DFT results

Ag5ZnGa2 (Immm) | r²SCAN | spectral width of the hyperbolic regime: 0.00 eV | average interband ε₂ between 800 and 2500 nm: 46
AgHg2InS4 (Cm) | r²SCAN | formation energy per atom: -0.37 eV per atom
SnGeS3 (P21/c), S on Sn's site | DD-RSH-CAM (remark: further charges may be stable) | (2+/0) transition level above the valence band: 0.33 eV | (2+/0) transition level below the conduction band: 2.12 eV
Ca2ZnAsN (P2_1/m) | HSE06 | calculated VBM–CBM gap: 1.45 eV
PbYb2Se4 (Pnma) | HSE06 | calculated VBM–CBM gap: 1.32 eV
potassium trichlorocuprate(I) (Pnma), mobile holes (h⁺) | r²SCAN with spin–orbit coupling (remark: The holes are so heavy that they may hop rather than move in bands, which the calculation assumes) | Seebeck coefficient at 300 K and a carrier concentration of 1e+18 cm⁻³: 755 μV K⁻¹ | Seebeck coefficient at 300 K and a carrier concentration of 1e+19 cm⁻³: 557 μV K⁻¹ | Seebeck coefficient at 300 K and a carrier concentration of 1e+20 cm⁻³: 358 μV K⁻¹ | Seebeck coefficient at 300 K and a carrier concentration of 1e+21 cm⁻³: 155 μV K⁻¹
Pt2HfSi (Cmcm) | r²SCAN | elastic shear modulus: 88.3 GPa | Young's modulus (Y): 234 GPa | ν: 0.33 | crystallographic density D_x: 15.6 g/cm³ | hydrostatic bulk modulus: 222 GPa | elastic anisotropy (universal index): 0.28
CrFe (Pmma) | mBEEF (remark: doubtful: it includes the strain energy of another functional's geometry) | formation energy per atom: 0.43 eV per atom